| compound | symmetry | method | remark | result |
|---|---|---|---|---|
| NaLi2TlCl6 | R3 | r2SCAN | - | energy above the ground-state hull 10 meV atom⁻¹; cohesive energy (E_coh) 3.00 eV/atom; theoretical density 3.33 g cm⁻³; formation energy with SOC -1.582 eV/atom |
| MgGaSn2 | P4/mmm | r2SCAN | - | shear modulus of elasticity 8.2 GPa; modulus of elasticity in tension 23.5 GPa; Poisson ratio 0.42; theoretical density 5.96 g cm⁻³; hydrostatic bulk modulus 50.7 GPa; universal elastic anisotropy index 1.5 |
| aluminum(111)/monolayer tin monosulfide contact | - | r2SCAN+rVV10 with HSE06 band edges | this method failed a lab check: a barrier's change between two contacts, against spectra | E_c − E_F at the interface 0.838 eV; E_F − E_v at the interface 1.30 eV |
| ScNb2Zn6 | P6/mmm | r2SCAN | - | magnetic moment 0.06 μB/atom |